Calculated properties

DFT (r2SCAN) predicts that NiIr3Ga4 (I4/mmm) (remark: metallic, and in good metals electrons carry most of the heat) has a B/G of 3.10, a longitudinal elastic wave velocity (vl) of 4.66 km/s, a speed of sound (transverse waves) of 2.21 km/s, an average speed of sound of 2.49 km/s, a Debye temperature of 311 K and a minimum lattice thermal conductivity κ_min of 0.89 W m-1 K-1.